Simulation summary

Compound	Space group	Theory	Unit cell volume (Z = 2) [Å³]
AlIn$_{3}$N$_{2}$SbP	Cm	GGA-PBEsol	327.8